Computed values

formula; symmetry; functional; result
Bi2Mo2O9; P21/c; PBE; "cell volume 1613 Å³; number of atoms in the cell 104; volume per atom 15.51 Å³"
AuTeO4; C2/m, #12; r²SCAN; "volume of the unit cell 308.6 Å³; number of formula units Z 4"